First-principles data

| compound | symmetry | case | method | remark | surface formation energy [J/m^2] |
|---|---|---|---|---|---|
| CuNiFeGe₂ | #156 | (01-11) facet | r²SCAN | - | 1.22 |
| SO₂Cl₂ | #43 | (1 1 1) facet | r2SCAN+rVV10 | - | 0.15 |
| CoFe₄Nd | #187 | (21-31) facet | r²SCAN | - | 1.94 |
| OsFeW₂Ge₂ | #115 | (1 0 1) facet, no spin | r²SCAN | - | 2.50 |
| Pb₂K₆O₅ | #2 | (2 0 3) facet, Pb (out of PbO) termination above half a plane of K₁₂Pb₂O₈, O (out of PbO) and PbO | r²SCAN | - | 0.39 |
| CdMgBa₃Sb₂Te₂ | #160 | (11-20) facet | r2SCAN+rVV10 | - | 0.64 |
| GeSi₃C₃Sn | #38 | (0 1 0) facet, 6.9 Å film | GGA-PBEsol | - | 1.46 |
| Re₂C | #160 | (01-15) facet | r²SCAN | - | 3.41 |
| CuScSi | #189 | (20-21) facet | r²SCAN | - | 1.67 |
| NbHfSi | #139 | (0 0 1) facet | r²SCAN | - | 2.10 |
| PtNiGd₂O₆ | #14 | (1 1 1) facet | r²SCAN | - | 1.64 |
| Ni3CdZn4 | I-42m | (301) surface, no spin | r2SCAN+rVV10 | perhaps lowered by a distortion | 0.29 |